{"compound": "YCuTe2", "space_group": "P3m1, No. 156", "method": "HSE06", "cell volume V (Z = 1) [Å³]": 114.2, "volume per atom [Å³]": 28.55}
{"compound": "TiV2NbO8", "space_group": "Cmm2, No. 35", "method": "PBEsol", "unit cell volume (Z = 2) [Å³]": 249.3}
{"compound": "Na2CrTi3(PO4)6", "space_group": "P1, No. 1", "method": "r2SCAN+U", "volume of the conventional unit cell [Å³]": 452.5, "number of atoms in the cell": 36}
{"compound": "AcAgCl4", "space_group": "C2/m", "method": "r2SCAN+rVV10", "conventional cell volume (Z = 2) [Å³]": 326.9, "volume per atom [Å³]": 27.24}
{"compound": "BaSrTi2O6", "space_group": "Pm, No. 6", "method": "BLYP", "unit cell volume (10 atoms) [Å³]": 135.0, "volume per atom [Å³]": 13.50}
{"compound": "Zr2WN", "space_group": "P63/mmc", "method": "r2SCAN+D3(BJ)-ATM", "unit cell volume (Z = 2) [Å³]": 126.9}
{"compound": "Al2Ga2SbAs3", "space_group": "Cmm2, No. 35", "method": "SCAN", "unit cell volume (16 atoms) [Å³]": 388.9}
{"compound": "Ni2PdPt3Sb6", "space_group": "R-3, No. 148", "method": "PBEsol", "unit-cell volume (hexagonal axes) [Å³]": 694.6, "number of formula units Z": 3, "volume per atom [Å³]": 19.30}
{"compound": "BaSb", "space_group": "P-6m2, No. 187", "method": "r2SCAN+D3(BJ)", "unit-cell volume (Z = 2) [Å³]": 171.6}
{"compound": "Y2Mg3Zn5", "space_group": "Amm2, No. 38", "method": "optB88-vdW", "volume of the unit cell [Å³]": 401.4, "number of formula units Z": 2}
{"compound": "Sr16UTa6TcO24N8", "space_group": "P2, No. 3", "method": "r²SCAN", "volume of the conventional unit cell (56 atoms) [Å³]": 833.3}
{"compound": "ScRu2", "space_group": "Fd-3m, No. 227", "method": "r²SCAN", "cell volume V (Z = 8) [Å³]": 388.1}
{"compound": "RbBi2F7", "space_group": "R-3m", "method": "r²SCAN", "unit cell volume (hexagonal axes) [Å³]": 528.6, "number of formula units Z": 3, "volume per atom [Å³]": 17.62}
{"compound": "monoclinic LiMnO2", "space_group": "C2/m", "method": "r²SCAN", "cell volume (8 atoms) [Å³]": 73.28}
{"compound": "C4H4Br2O2", "space_group": "Pbca, No. 61", "method": "r2SCAN+rVV10", "unit cell volume (48 atoms) [Å³]": 613.0, "volume per atom [Å³]": 12.77}
{"compound": "VMo2W3", "space_group": "P4/mmm", "method": "vdW-DF3-opt2", "cell volume (Z = 1) [Å³]": 91.82, "volume per atom [Å³]": 15.30}
{"compound": "TiAg2Al", "space_group": "P4mm, No. 99", "method": "PBEsol", "cell volume V [Å³]": 64.56, "number of atoms in the cell": 4, "volume per atom [Å³]": 16.14}
{"compound": "Pd2Te3", "space_group": "R-3m, No. 166", "method": "r2SCAN+rVV10", "unit-cell volume (hexagonal axes) [Å³]": 707.7, "number of atoms in the cell": 30}
{"compound": "Sc5Ru", "space_group": "P-1", "method": "r²SCAN", "conventional cell volume (Z = 1) [Å³]": 133.0}
{"compound": "Si2CGe", "space_group": "Pmm2, No. 25", "method": "PBEsol", "volume of the conventional unit cell (4 atoms) [Å³]": 62.47}
{"compound": "NaLi2SeCl", "space_group": "I4mm, No. 107", "method": "LAK", "cell volume (Z = 2) [Å³]": 219.7}
{"compound": "Zn2SnTe4", "space_group": "I-4, No. 82", "method": "r²SCAN", "volume of the unit cell (14 atoms) [Å³]": 451.9}
{"compound": "NiS2O6", "space_group": "R3, No. 146", "method": "r2SCAN+U+rVV10", "volume of the unit cell (hexagonal axes) [Å³]": 337.5, "number of atoms in the cell": 27, "volume per atom [Å³]": 12.50}
{"compound": "Y3Co2Zn4", "space_group": "P-6, No. 174", "method": "PBEsol", "unit cell volume [Å³]": 158.7, "number of atoms in the cell": 9}
{"compound": "Cd2HgSeTe2", "space_group": "I-4m2, No. 119", "method": "Stillinger-Weber (force field)", "cell volume V (Z = 2) [Å³]": 380.4, "volume per atom [Å³]": 31.70}
{"compound": "Pt7AuSn", "space_group": "Imm2, No. 44", "method": "SCAN+rVV10", "unit cell volume [Å³]": 277.3, "number of formula units Z": 2, "volume per atom [Å³]": 15.40}
{"compound": "In5GaAl2As6Sb2", "space_group": "Pm, No. 6", "method": "r²SCAN", "unit cell volume [Å³]": 445.9, "number of atoms in the cell": 16}
{"compound": "BaLaSc2O6", "space_group": "Fm-3m", "method": "SevenNet-l3i5 (machine-learned potential)", "unit cell volume (Z = 4) [Å³]": 569.3}
{"compound": "CaPd2As2P2", "space_group": "Immm, No. 71", "method": "HISS", "unit cell volume [Å³]": 287.4, "number of formula units Z": 2, "volume per atom [Å³]": 20.53}
{"compound": "HfNbV4", "space_group": "F-43m, No. 216", "method": "PBEsol", "volume of the conventional unit cell (Z = 4) [Å³]": 363.8}
{"compound": "ZrAu3Zn6", "space_group": "P21/m, No. 11", "method": "r²SCAN", "cell volume V (Z = 2) [Å³]": 332.6}
{"compound": "Sc3NbPd12", "space_group": "Im-3m, No. 229", "method": "r²SCAN", "cell volume V (32 atoms) [Å³]": 497.3, "volume per atom [Å³]": 15.54}